Computed values

BaMgF4 (barium magnesium fluoride) [#36]; DFT (PBEsol); unit cell volume: 347.1 Å³; number of formula units Z: 4
Ni3N (nickel nitride) [#182]; DFT (r2SCAN); unit cell volume (Z = 2): 76.79 Å³
BaBF4I [F-43m]; PET-MAD-S 1.6 (machine-learned potential); unit cell volume (28 atoms): 524.5 Å³
ZrV3 [#129]; DFT (PBEsol); unit cell volume: 123.0 Å³; number of atoms in the cell: 8; volume per atom: 15.37 Å³
CeAl2PuO6 [#121]; r2SCAN+U; unit cell volume (Z = 2): 213.2 Å³
Sc4TiO8 [#38]; DFT-LDA; unit cell volume: 638.0 Å³; number of atoms in the cell: 52; volume per atom: 12.27 Å³
Sr2Ag5Zn5 [#47]; DFT (r2SCAN); unit cell volume (Z = 1): 238.8 Å³
K2GdInSe4 [#121]; r2SCAN+rVV10; unit cell volume: 452.0 Å³; number of atoms in the cell: 16